Simulation summary

erbium tribromide (ErBr3) (space group C2/m) was studied in r2SCAN+rVV10 shifted to the HSE06 gap, where its refractive index n (λ → ∞) equals 1.87, its optical dielectric constant equals 3.49, its RI at 589 nm equals 1.91, its optical anisotropy Δn in the long-wavelength limit equals 0.027, its Δn(589 nm) equals 0.031 and its Abbe number equals 29.